At the r²SCAN+D3(BJ) level, At1 O2 Sb1 [Cmcm, #63] (+1% (001) biaxial strain) shows a maximum first-shell Sb–neighbour separation r_max of 2.102 Å and a strain along the (001) plane normal of -0.474 %.
According to r2SCAN, Ga6AlInAs7Sb [Cm] (-1.5% uniaxial strain along [001]) has a maximum first-shell Sb–neighbour separation r_max of 2.736 Å and an avg. transverse strain ε_T of 0.343 %.